Simulation summary

InOBr/SbI3 vdW heterojunction
functional: r2SCAN+rVV10 with HSE06 band edges
remark: this method failed a lab check: barrier for holes
valence-band edge of SbI3 above that of InOBr: 1.52 eV